Simulation summary

crystal; space group; method; result
C12H16Cl2CuN8; C2/c; r2SCAN+rVV10; magnetization 0.030 T
hexagonal Sc6MnAl2; P-62m; r2SCAN; "magnetization 0.064 T; spin polarisation at the Fermi level -15 %"